Computed values

formula	symmetry	system	method	remark	result
Ba2Cu2HfS5	C2/m	-	r²SCAN	-	formation enthalpy -1.66 eV/atom
non-crystalline As–Te–Se (38 at.% As, 26 at.% Te and 36 at.% Se)	-	-	r²SCAN+rVV10	a learned potential made the glass; this method failed its lab check; its conductivities tend to be low	κAF(600 K) 0.134 W/mK
orthorhombic lanthanum scandate	Pnma	Vac_{Sc} center, in the growth that favours it most	r²SCAN with HSE06 band edges	-	formation energy with the Fermi level at midgap 0.45 eV
h-boron nitride	P63/mmc	Ti_{i} center	r²SCAN+rVV10 with HSE06 band edges	-	photoluminescence linewidth at room temperature for recombination of a valence-band hole with the defect in charge state 0 0.54 eV